First-principles data

[DFT-r2SCAN] HfPd2Zn (space group No. 194): unit-cell volume (8 atoms) = 133.6 Å³
[DFT-PBEsol] Hf6Sn3C4 (space group No. 187): unit cell volume = 210.7 Å³, number of atoms in the cell = 13